hexagonal TaNbPd6 (space group P-6m2, No. 187) by BLYP → theoretical Eg 0.0 eV